DFT results

Task: estimate the r2SCAN meta-GGA result for Zr4Ni3Rh (Pmm2).
Answer: conventional cell volume 135.9 Å³ and number of formula units Z 1